{"formula": "orthorhombic calcium magnesium zinc fluoride (CaMg2ZnF8)", "sg": "Cmmm", "xc": "r²SCAN", "mean on-site force constant Φii of Ca [N/m]": 193, "mean on-site force constant Φii of Mg [N/m]": 177, "mean on-site force constant Φii of Zn [N/m]": 172, "mean on-site force constant Φii of F [N/m]": 111}
{"formula": "monoclinic FeSbS", "sg": "P21/c", "xc": "r²SCAN", "mean on-site force constant Φii of Fe [N/m]": 259, "mean on-site force constant Φii of Sb [N/m]": 180, "mean on-site force constant Φii of S [N/m]": 209}
{"formula": "hexagonal calcium silver antimonide (CaAgSb)", "sg": "P63mc", "xc": "r²SCAN+rVV10", "mean on-site force constant Φii of Ca [N/m]": 65, "mean on-site force constant Φii of Ag [N/m]": 58, "mean on-site force constant Φii of Sb [N/m]": 104}
{"formula": "rhombohedral FeSiP3O11", "sg": "R-3c", "xc": "r²SCAN+U", "mean on-site force constant Φii of Fe [N/m]": 255, "mean on-site force constant Φii of Si [N/m]": 800, "mean on-site force constant Φii of P [N/m]": 1021, "mean on-site force constant Φii of O [N/m]": 401}
{"formula": "NiCuSb2", "sg": "P-3m1", "xc": "r²SCAN", "mean on-site force constant Φii of Ni [N/m]": 114, "mean on-site force constant Φii of Cu [N/m]": 69, "mean on-site force constant Φii of Sb [N/m]": 113}
{"formula": "tetragonal copper mercury tin sulfide (Cu2HgSnS4)", "sg": "I-42m", "xc": "r²SCAN", "mean on-site force constant Φii of Cu [N/m]": 55, "mean on-site force constant Φii of Hg [N/m]": 66, "mean on-site force constant Φii of Sn [N/m]": 199, "mean on-site force constant Φii of S [N/m]": 131}
{"formula": "tetragonal ordered Sr0.5Ca0.5FeAsF", "sg": "P4mm", "xc": "r²SCAN", "mean on-site force constant Φii of Sr [N/m]": 105, "mean on-site force constant Φii of Ca [N/m]": 84, "mean on-site force constant Φii of Fe [N/m]": 133, "mean on-site force constant Φii of As [N/m]": 139, "mean on-site force constant Φii of F [N/m]": 79}
{"formula": "rhombohedral zirconium tantalum carbide (Zr3Ta2C5)", "sg": "R-3m", "xc": "r²SCAN", "mean on-site force constant Φii of Zr [N/m]": 277, "mean on-site force constant Φii of Ta [N/m]": 230, "mean on-site force constant Φii of C [N/m]": 225}
{"formula": "Ba2TeS", "sg": "R-3m", "xc": "r²SCAN+rVV10", "mean on-site force constant Φii of Ba [N/m]": 65, "mean on-site force constant Φii of Te [N/m]": 64, "mean on-site force constant Φii of S [N/m]": 52}
{"formula": "hexagonal Nd-Ni-Al compound NdNiAl", "sg": "P-62m", "xc": "r²SCAN", "mean on-site force constant Φii of Nd [N/m]": 98, "mean on-site force constant Φii of Ni [N/m]": 63, "mean on-site force constant Φii of Al [N/m]": 96}
{"formula": "1T-Gd2CCl2", "xc": "r²SCAN+rVV10", "mean on-site force constant Φii of Gd [N/m]": 163, "mean on-site force constant Φii of C [N/m]": 115, "mean on-site force constant Φii of Cl [N/m]": 71}
{"formula": "monoclinic strontium nitride (SrN)", "sg": "C2/m", "xc": "r²SCAN", "mean on-site force constant Φii of Sr [N/m]": 103, "mean on-site force constant Φii of N [N/m]": 214}
{"formula": "orthorhombic Li2ZnGeO4", "sg": "Pmn21", "xc": "r²SCAN", "mean on-site force constant Φii of Li [N/m]": 82, "mean on-site force constant Φii of Zn [N/m]": 182, "mean on-site force constant Φii of Ge [N/m]": 590, "mean on-site force constant Φii of O [N/m]": 245}
{"formula": "rhombohedral thallium lutetium telluride (TlLuTe2)", "sg": "R-3m", "xc": "r²SCAN+rVV10", "mean on-site force constant Φii of Tl [N/m]": 25, "mean on-site force constant Φii of Lu [N/m]": 96, "mean on-site force constant Φii of Te [N/m]": 77}
{"formula": "Ba2CaCu3F14", "sg": "C2/c", "xc": "r²SCAN", "mean on-site force constant Φii of Ba [N/m]": 79, "mean on-site force constant Φii of Ca [N/m]": 128, "mean on-site force constant Φii of Cu [N/m]": 354, "mean on-site force constant Φii of F [N/m]": 108}
{"formula": "triclinic copper zinc fluoride (Cu3ZnF8)", "sg": "P1", "xc": "r²SCAN", "mean on-site force constant Φii of Cu [N/m]": 237, "mean on-site force constant Φii of Zn [N/m]": 180, "mean on-site force constant Φii of F [N/m]": 121}